{"formula": "Fr3GeF7", "sg": "P4/mbm", "xc": "r²SCAN", "volume per atom [Å³/atom]": 21.1}